* Mn₄Pd₃Au₈ (space group P4/mmm): r²SCAN volume of the unit cell (Z = 1) 253.8 Å³
* Cs₂MgSn (space group P3₁21): r²SCAN volume of the unit cell (12 atoms) 594.1 Å³, volume per atom 49.51 Å³
* Ca4MgZnO6 (space group C2/m): PBEsol+D3 volume of the unit cell 286.5 Å³, number of formula units Z 2
* PbZnSeTe (space group Fmmm): revPBE volume of the unit cell (32 atoms) 996.1 Å³, volume per atom 31.13 Å³
* PbIn2ZrO6 (space group R32): TPSS volume of the unit cell (hexagonal axes) 411.1 Å³, number of formula units Z 3
* WRu3Al2 (space group Cmmm): PET-MAD-S 1.6 (machine-learned potential) volume of the unit cell (12 atoms) 166.4 Å³, volume per atom 13.86 Å³
* CdHgZn₂Te₄ (space group P3m1): PET-OMAD-S (machine-learned potential) volume of the unit cell 249.4 Å³, number of atoms in the cell 8, volume per atom 31.17 Å³
* ScIn₂AlN₄ (space group P2/m): LDA volume of the unit cell 87.14 Å³, number of formula units Z 1
* Sr2SnRuO6 (space group I4/m): MACE-MPA-0 (machine-learned potential) volume of the unit cell 264.8 Å³, number of atoms in the cell 20
* Ni2SbP (space group Pmma): r²SCAN+rVV10 volume of the unit cell 232.5 Å³, number of formula units Z 4
* TaNbN2 (space group Imm2): PBEsol volume of the unit cell 85.19 Å³, number of formula units Z 2
* Co₂Al₅ (space group C2/m): HSE06 volume of the unit cell (14 atoms) 181.4 Å³